{"compound": "nickel copper germanide (Ni₆Cu₅Ge)", "space_group": "Immm", "method": "r²SCAN", "formation enthalpy [eV per atom]": 0.0}
{"compound": "TlCl", "space_group": "Pm-3m", "method": "rVV10", "formation enthalpy [eV per atom]": -1.2, "experimental value": "formation enthalpy -204 kJ/mol (CsCl type)"}
{"compound": "intermetallic Sc₂Hf₅Zr₅", "space_group": "C2/m", "method": "r²SCAN", "formation enthalpy [eV per atom]": 0.1}
{"compound": "V12O29", "space_group": "C2/m", "method": "r²SCAN", "formation enthalpy [eV per atom]": -2.5}
{"compound": "MgLaAu2Zn2", "space_group": "C2/m", "method": "mBEEF", "formation enthalpy [eV per atom]": -0.7}
{"compound": "LuBa₃B₉O₁₈", "space_group": "P6₃/m", "method": "r²SCAN", "formation enthalpy [eV per atom]": -2.9}
{"compound": "Os₂La₂Ge₂C", "space_group": "C2/m", "method": "r²SCAN", "formation enthalpy [eV per atom]": -0.7}
{"compound": "Mg₄Te₃Se", "space_group": "P4̄m2", "method": "r2SCAN+rVV10", "formation enthalpy [eV per atom]": -1.1}
{"compound": "Ti3Ir2NiZnAl2", "space_group": "Amm2", "method": "vdW-DF-cx", "formation enthalpy [eV per atom]": -0.7}
{"compound": "ZnGa2SnN4", "space_group": "I-42m", "method": "PET-MAD-S 1.6+D3(BJ) (machine-learned potential)", "formation enthalpy [eV per atom]": -0.4}
{"compound": "nickel iridium oxide (Ni₃IrO₆)", "space_group": "R3", "method": "r2SCAN+U", "formation enthalpy [eV per atom]": -1.1}
{"compound": "scandium gallium aluminum arsenide (ScGaAl₃As₅)", "space_group": "Imm2", "method": "DFT-LDA", "formation enthalpy [eV per atom]": -0.5}
{"compound": "lanthanum tantalum niobium selenide (La₂TaNbSe₈)", "space_group": "C2", "method": "HSE", "formation enthalpy [eV per atom]": -1.3}
{"compound": "intermetallic HfNiPtIn", "space_group": "F4̄3m", "method": "r²SCAN", "formation enthalpy [eV per atom]": -0.7}
{"compound": "thallium bismuth tin telluride (TlBiSnTe₃)", "space_group": "P2₁/m", "method": "r2SCAN+rVV10", "formation enthalpy [eV per atom]": -0.3}
{"compound": "intermetallic SrLa₂YCo", "space_group": "P4/mmm", "method": "r²SCAN", "formation enthalpy [eV per atom]": 0.1}
{"compound": "C₁₈H₂₀CdN₆O₈", "space_group": "P1̄", "method": "r2SCAN+rVV10", "formation enthalpy [eV per atom]": -0.4}
{"compound": "AlB2-type TaB2", "space_group": "P6/mmm", "method": "r²SCAN", "formation enthalpy [eV per atom]": -0.7, "experimental value": "formation enthalpy -209.2 kJ/mol, or -0.7227 eV/atom (hexagonal, 298 K)"}
{"compound": "Au₂BaGeSeS₃", "space_group": "P1", "method": "r2SCAN+rVV10", "formation enthalpy [eV per atom]": -0.8}
{"compound": "anti-Ruddlesden–Popper Ca4As2O", "space_group": "I4/mmm", "method": "r²SCAN", "formation enthalpy [eV per atom]": -2.0}
{"compound": "V₂SiO₅", "space_group": "Fddd", "method": "r2SCAN+U", "formation enthalpy [eV per atom]": -2.8}
{"compound": "C₄H₅NO₄Se", "space_group": "P1̄", "method": "HSE06+D3(BJ)", "formation enthalpy [eV per atom]": -0.3}
{"compound": "palladium telluride (PdTe₂)", "space_group": "Pnma", "method": "r2SCAN+rVV10", "formation enthalpy [eV per atom]": -0.3, "experimental value": "PdTe2 (P-3m1): formation enthalpy -75.75 kJ/mol (298.15 K, solution calorimetry)"}
{"compound": "intermetallic Mo₂Ag₂NiAl₃", "space_group": "P4mm", "method": "SCAN", "remark": "doubtful: it includes the strain energy of another functional's geometry", "formation enthalpy [eV per atom]": 0.1}